crystal; space group; theory; result
V4Mn2Ge3C3; C2/c, No. 15; r2SCAN; "highest spin moment in any atom-centred sphere 2.75 Bohr magnetons; ΔE (lowest non-altermagnetic order minus lowest altermagnetic order) -53 meV per magnetic atom"
CrPd2Au6; C2/m, No. 12; r2SCAN; highest spin moment in any atom-centred sphere 3.69 Bohr magnetons